Crystal; Space group; System; Method; Remark; Result
CrMnPtGa; F-43m; -; r2SCAN + SOC; -; "orbital moments (spins along a, Mn) 0.019 μB; orbital moments (spins along a, Pt) 0.021 μB"
Sr6Te5; C2/m; -; r2SCAN+rVV10; -; "gap slope with pressure -18.5 meV/GPa; computed gap slope with log volume 0.57 eV; computed least direct gap slope with log volume 0.66 eV; hydrostatic bulk modulus 30.8 GPa"
ordered Sr0.25Ca0.75Se; P4/mmm; -; r2SCAN+rVV10; -; "nearest neighbours (Ca–Se) 2.92 Å; nearest neighbours (Sr–Se) 3.00 Å"
GeS4Zn2; I-4; bands: hse06, direction: fastest, kelvin: 300, field: 100, length: 50; ensemble Monte Carlo (on r2SCAN's valleys corrected by HSE06); -; "maximum drift velocity of electrons 1.16 10⁷ cm/s; field at which electrons reach 90% of their maximum velocity 61 kV/cm; fall of the electrons' velocity between the field of its maximum and twice that field 7 %; drift velocity of electrons at 100 kV/cm 1.16 10⁷ cm/s; mean energy of electrons at 100 kV/cm 0.154 eV; mean velocity of electrons over their first 50 nm at 100 kV/cm 1.25 10⁷ cm/s"
ZrAl2Si; I-4m2; -; r2SCAN meta-GGA; -; magnetic moment 0.00 μB/atom
beta-Bi2O11Ti4; -; -; r2SCAN meta-GGA; has imaginary modes; "most imaginary phonon frequency -51 cm-1; highest phonon frequency 966 cm-1; highest longitudinal phonon frequency at gamma 966 cm-1"
Cu3Ni2; Immm; -; DFT-LDA; -; magnetic moment 0.04 μB/atom
CoGaS7Tb3; P63; -; r2SCAN meta-GGA; -; net moment without 4f moments 0.00 μB per formula unit